| compound | symmetry | functional | result |
|---|---|---|---|
| Ba3YRu2O9 | P6_3/mmc | r²SCAN and HSE06 | highest LO frequency of the IR-active modes 738 1/cm |
| HgIn8 | I4/mmm | r²SCAN | interband ε_2 at 0.5 eV 51; interband ε_2 at 0.75 eV 36; interband ε_2 at 1 eV 28; interband ε_2 at 1.25 eV 26; interband ε_2 at 1.5 eV 30; interband ε_2 at 2 eV 14 |